{"compound": "In3As2", "space_group": "R-3m, #166", "method": "DFT-r2SCAN", "lowest Γ-point phonon frequency excluding acoustic modes (imaginary reported as negative) [cm⁻¹]": 58.40}
{"compound": "CsRbSbF5", "space_group": "Amm2, #38", "system": "under biaxial strain of -1.6% in the (100) plane", "method": "DFT-PBEsol", "lowest Γ-point phonon frequency excluding acoustic modes (imaginary reported as negative) [cm⁻¹]": 25.04, "relative permittivity ε_r (electronic contribution, averaged over directions)": 2.496, "directionally averaged long-wavelength refractive index": 1.580}
{"compound": "Ge2MnSe4", "space_group": "R-3m", "method": "rVV10", "lowest Γ-point phonon frequency excluding acoustic modes (imaginary reported as negative) [cm⁻¹]": 30.71}
{"compound": "MgAs2", "space_group": "I4122", "method": "PBEsol+D3", "lowest Γ-point phonon frequency excluding acoustic modes (imaginary reported as negative) [cm⁻¹]": 79.21}
{"compound": "SrO4Br2", "space_group": "Ccce, #68", "system": "fixed SrO4Cl2 cell", "method": "HSE06+D3", "lowest Γ-point phonon frequency excluding acoustic modes (imaginary reported as negative) [cm⁻¹]": 74.94}
{"compound": "ZnGa2SnAs4", "space_group": "I-42m, #121", "method": "PET-OMat-S (machine-learned potential)", "lowest Γ-point phonon frequency excluding acoustic modes (imaginary reported as negative) [cm⁻¹]": 59.00}
{"compound": "CsK2AsO4", "space_group": "I-42m", "system": "at 2.5 GPa", "method": "DFT-r2SCAN", "lowest Γ-point phonon frequency excluding acoustic modes (imaginary reported as negative) [cm⁻¹]": 58.40, "relative permittivity ε_r (electronic contribution, averaged over directions)": 2.617, "directionally averaged long-wavelength refractive index": 1.618, "optical birefringence (extraordinary minus ordinary)": -0.001}
{"compound": "TaPd2P2", "space_group": "P-3m1", "method": "DFT-HSE06", "lowest Γ-point phonon frequency excluding acoustic modes (imaginary reported as negative) [cm⁻¹]": 114.8}
{"compound": "Cs4Sn2Cl4IBr3", "space_group": "Amm2, #38", "method": "DFT-PBEsol", "lowest Γ-point phonon frequency excluding acoustic modes (imaginary reported as negative) [cm⁻¹]": 18.92}
{"compound": "Mg4Cd2TeSe5", "space_group": "P1", "system": "+2% uniaxial strain along [001]", "method": "DFT-r2SCAN", "lowest Γ-point phonon frequency excluding acoustic modes (imaginary reported as negative) [cm⁻¹]": 42.58, "relative permittivity ε_r (electronic contribution, averaged over directions)": 5.006, "directionally averaged long-wavelength refractive index": 2.237}
{"compound": "TaIrRhZn", "space_group": "I-4m2, #119", "method": "DFT (LDA)", "lowest Γ-point phonon frequency excluding acoustic modes (imaginary reported as negative) [cm⁻¹]": 137.3}
{"compound": "NaScPb2O6", "space_group": "R3, #146", "system": "under biaxial strain of -0.5% in the (10-10) plane", "method": "DFT-r2SCAN", "lowest Γ-point phonon frequency excluding acoustic modes (imaginary reported as negative) [cm⁻¹]": 124.8, "relative permittivity ε_r (electronic contribution, averaged over directions)": 5.587, "directionally averaged long-wavelength refractive index": 2.364}